First-principles data

formula & symmetry & case & functional & remark & surface energy per unit area [J/m2] \\
\hline
(112̄0) magnesium zirconate surface & R3̄ & d_slab = 8.0 Å & PBEsol & - & 1.6 \\
(1 0 1̄) Ta₂VC₃ surface & C2/m & - & r2SCAN & - & 1.6 \\
(0 1 0) DyCd₃ surface & Cmcm & top layer Cd, then Dy & r2SCAN & - & 0.9 \\
(1 0 0) dimolybdenum carbide surface & Pnnm & top layer a half-occupied layer of C, then 2 Mo & r2SCAN & - & 3.0 \\
(1 0 1) Hf₃CoIr₂Bi₃ surface & Imm2 & spin-unpolarized & r2SCAN & may be polar & 1.6 \\
(0 1 0) Sr₂MgPt₂Sn₃ surface & Cm & d_slab = 6.6 Å & PET-OMat-S (machine-learned potential) & - & 0.8 \\
(1 0 2̄) Ca₃Ta₂O₈ surface & P1̄ & - & r2SCAN & - & 1.0 \\
PF3 & Pnma & (100) surface & r2SCAN+rVV10 & - & 0.1 \\
NaLi2CrO4 & I-42m & (100) surface, 5.0 Å film & HSE06 & doubtful: it includes the strain energy of another functional's geometry & 0.6 \\
(1 0 0) K₂PbSnBr₂Cl₄ surface & P2₁/c & - & r2SCAN+rVV10 & - & 0.2 \\
(1 1 1) Pt₃Bi₂S₂ surface & I2₁3 & - & r2SCAN & - & 0.7 \\
(1 0 0) YUPd₆ surface & P4/mmm & - & r2SCAN & - & 1.7 \\